r2SCAN+rVV10 with HSE06 band edges predicts that phosphorus-site germanium in orthorhombic SiP2 (space group Pbam) (4h position, fractional coordinates 0.11, 0.61, 0.5) (remark: further charges may be stable) has an acceptor level (0/1-) above E_v of 0.90 eV and an acceptor level (0/1-) below E_c of 0.97 eV.
MACE-MPA-0 (machine-learned potential) predicts that MnCo2Ni8 (space group C2/m) has a volume per atom of 11.1 Å3/atom.
DFT-r2SCAN predicts that SrCa4P8 (space group C2/m) has a Bader volume averaged over Sr sites of 18.6 Å³, a Bader volume averaged over Ca sites of 14.2 Å³ and a Bader volume averaged over P sites of 28.2 Å³.
DFT-HSE06 gives zinc-site aluminum in ZnInGeAs3 (space group Cm) (remark: further charges may be stable) a donor level (1+/0) above E_v of 0.30 eV and a donor level (1+/0) below E_c of 0.00 eV.